Simulation summary

Zn2SrF6 in C2/m, monoclinic, +2.4% biaxial strain in the (001) plane by DFT-r2SCAN → maximum distance from Zn to its first-shell neighbors 2.117 Å, strain component in the direction normal to (001) -2.466 %